Calculated properties

K2NbO6Ta (Pmm2, no. 25) was studied in DFT-PBE, where its volume of the conventional unit cell (10 atoms) equals 132.2 Å³.

Within DFT-HSE06, Ag2BaMgO8V2 (P-3, no. 147) is found to have a unit cell volume (14 atoms) of 191.6 Å³.

Within TPSS, VSn (P6/mmm) is found to have a volume of the unit cell (Z = 3) of 117.7 Å³.

GeO8Si3 (C2/m, no. 12) was studied in PET-MAD-S 1.6 (machine-learned potential), where its conventional cell volume equals 195.8 Å³ and its number of formula units Z equals 2.

Al6ScY2 (P6/mmm, no. 191) was studied in DFT-r2SCAN, where its conventional cell volume equals 181.0 Å³ and its number of atoms in the cell equals 9.

In2Rh2Sn (P-3m1, no. 164) was studied in DFT-PBEsol, where its unit cell volume equals 94.21 Å³ and its number of atoms in the cell equals 5.

Hf2O8TiZr (I-42m, no. 121) was studied in DFT-PBEsol, where its unit cell volume equals 258.0 Å³ and its number of formula units Z equals 2.

AgCs2F6Rh (Fm-3m, no. 225) was studied in BLYP, where its unit cell volume equals 761.4 Å³ and its number of formula units Z equals 4.

Within PET-OMAD-S (machine-learned potential), hexagonal delafossite copper scandium oxide is found to have a volume of the conventional unit cell (Z = 2) of 100.4 Å³ and a volume per atom of 12.55 Å³.

Within DFT-r2SCAN, GeLi2Te3 (Imm2, no. 44) is found to have a unit cell volume (Z = 2) of 364.1 Å³ and a volume per atom of 30.34 Å³.

Within DFT-PBEsol, LaNO2Zr (Pmma, no. 51) is found to have a unit cell volume (10 atoms) of 141.8 Å³.

Within PET-OMat-S (machine-learned potential), GePd4Si (P-6m2, no. 187) is found to have a conventional cell volume of 89.25 Å³ and a number of formula units Z of 1.

GaInMn (Amm2, no. 38) was studied in DFT-r2SCAN (remark: doubtful), where its cell volume V equals 236.8 Å³ and its number of formula units Z equals 4.

HgSSeZn (R3m, no. 160) was studied in PW91, where its cell volume V (hexagonal axes) equals 297.3 Å³ and its number of atoms in the cell equals 12.

Within PBEsol+D3(BJ), AgCuSn (I4/mmm, no. 139) is found to have a cell volume (12 atoms) of 203.9 Å³.

LiHfPd2 (I4/mmm) was studied in DFT-r2SCAN, where its cell volume (Z = 2) equals 125.6 Å³ and its volume per atom equals 15.70 Å³.